Simulation summary

Sc2Zr2Ta7C9 (space group R-3m, no. 166)
functional: r²SCAN
cell volume V (hexagonal axes): 751.8 Å³
number of atoms in the cell: 60

Na2TiGeO5 (space group P4/nmm)
functional: HSE
cell volume V: 228.2 Å³
number of formula units Z: 2

RhCuAl6 (space group Fm-3m, no. 225)
functional: HSE03
cell volume V (Z = 4): 470.9 Å³

Y5Ge4Se14 (space group P-1, no. 2)
functional: r²SCAN+rVV10
conventional cell volume: 628.6 Å³
number of atoms in the cell: 23

CdIn2SnN4 (space group I-42m, no. 121)
functional: r²SCAN+rVV10
cell volume V (Z = 2): 247.5 Å³

Ba3Nb4O13 (space group I4/mmm, no. 139)
functional: r²SCAN
volume of the unit cell: 564.0 Å³
number of atoms in the cell: 40

WSeS (tungsten sulfide selenide) (space group R3m, no. 160)
functional: r²SCAN+rVV10
unit-cell volume (hexagonal axes, Z = 3): 173.6 Å³

Heusler LiAg2Sn
functional: r²SCAN
volume of the conventional unit cell: 291.0 Å³
number of atoms in the cell: 16
volume per atom: 18.19 Å³

Hf2WPt (space group Fm-3m, no. 225)
functional: rMS-RPBEl
unit cell volume (Z = 4): 283.0 Å³

Sc2MnAlO6 (space group P4/mmm, no. 123)
functional: DFT-LDA
conventional cell volume (Z = 1): 93.50 Å³

HfSn4S8Se2 (space group P3m1, no. 156)
functional: PET-MAD-S 1.6+D3(BJ) (machine-learned potential)
cell volume (Z = 1): 351.8 Å³

Zr2HfSiO8 (space group Cmmm, no. 65)
functional: GGA-PBE
volume of the unit cell (24 atoms): 280.0 Å³

LaCrAsO6 (space group Cc)
functional: r²SCAN+U
unit cell volume (Z = 4): 445.0 Å³

Pt2LiB (space group P-3m1, no. 164)
functional: HSE12s
unit cell volume (Z = 1): 53.92 Å³
volume per atom: 13.48 Å³

NaLi2Bi3S6 (space group C2/m, no. 12)
functional: GGA-PBE
volume of the unit cell (24 atoms): 545.3 Å³

Y2Sc3Rh2 (space group C2/c)
functional: r²SCAN
volume of the conventional unit cell (Z = 4): 644.8 Å³

YGaBr6 (space group Fm-3m, no. 225)
functional: AM05
unit cell volume: 1201 Å³
number of atoms in the cell: 32

VMoCSi (space group P3m1)
functional: DFT-LDA
unit cell volume (4 atoms): 45.84 Å³
volume per atom: 11.46 Å³

spinel CdCr2Se4 (space group Fd-3m)
functional: r²SCAN+rVV10
cell volume (Z = 8): 1246 Å³

CaLiPb (space group I4/mmm, no. 139)
functional: OFR2
unit cell volume: 314.2 Å³
number of formula units Z: 4

Cs2RbMnCl6 (space group I4/mmm, no. 139)
functional: r²SCAN+U+rVV10
unit cell volume: 637.2 Å³
number of atoms in the cell: 20
volume per atom: 31.86 Å³

InSnI3 (space group Pnma, no. 62)
functional: r²SCAN+rVV10
unit cell volume: 791.2 Å³
number of formula units Z: 4

Ti8AlGa5 (space group C2/m)
functional: HSE
cell volume V: 437.6 Å³
number of formula units Z: 2

LiAsTe2 (space group C2/c)
functional: r²SCAN+rVV10
volume of the unit cell (Z = 4): 424.2 Å³

wurtzite GaP (space group P63mc)
functional: GFN1-xTB (tight binding)
unit cell volume: 90.18 Å³
number of atoms in the cell: 4

CuInSiTe4 (space group I-4, no. 82)
functional: HSE06+D3
cell volume V (Z = 2): 413.0 Å³

ZnCd3P8 (space group P1)
functional: GGA-PBEsol
volume of the conventional unit cell: 262.6 Å³
number of atoms in the cell: 12

LiHfRhPb (space group F-43m, no. 216)
functional: SCAN
unit-cell volume (16 atoms): 267.3 Å³

La2MnAlO6 (space group P4/mmm, no. 123)
functional: GGA-PBEsol
unit-cell volume: 110.5 Å³
number of atoms in the cell: 10

Ti3RuZn2 (space group P4/mmm, no. 123)
functional: HSE
conventional cell volume (6 atoms): 89.56 Å³

ordered CsCaP0.5As0.5 (space group P4mm, no. 99)
functional: GGA-PBEsol
volume of the conventional unit cell (6 atoms): 207.9 Å³

Li3Sn2 (space group I4/mmm, no. 139)
functional: GGA-PBEsol
cell volume V: 190.0 Å³
number of atoms in the cell: 10
volume per atom: 19.00 Å³